DFT results

## Ba2Sr5Ta4V2O21 (space group R32)
r2SCAN results
remark: the magnetic order is undecided
magnetic moment per formula unit: 2.00 μB

## ScW2N4 (space group Pnnm, No. 58)
r2SCAN results
magnetic moment per formula unit: 0.00 μB

## V4SiSb2 (space group I4/mcm, No. 140)
PBEsol results
magnetic moment per formula unit: 0.00 μB

## Sc5Zn2Sb (space group I4/mcm)
r²SCAN+rVV10 results
magnetic moment per formula unit: 0.00 μB

## Y12MgCo5 (space group Immm, No. 71)
r2SCAN results
magnetic moment per formula unit: 0.00 μB

## NbCo3Si2 (space group P4/mmm, No. 123)
TM results
remark: another spin order may be lower
magnetic moment per formula unit: 1.17 μB

## Sc6Hf2Zr (space group P-6m2, No. 187)
r2SCAN results
magnetic moment per formula unit: 2.69 μB

## Co2Pd2Ni3 (space group Cm)
BEEF-vdW results
remark: another spin order may be lower
magnetic moment per formula unit: 6.25 μB

## LiMgFe4O8 (space group F-43m, No. 216)
PBEsol results
remark: not the ground state; doubtful: the run may have ended in a false, metastable or unconverged electronic or spin state
magnetic moment per formula unit: 14.90 μB

## Rb2Sn2O3 (space group C2/c, No. 15)
r²SCAN+rVV10 results
magnetic moment per formula unit: 0.00 μB

## FeNiB (space group Ima2, No. 46)
LDA results
magnetic moment per formula unit: 2.01 μB

## CeCo3B2 (space group P6/mmm, No. 191)
optB86b-vdW results
magnetic moment per formula unit: 0.00 μB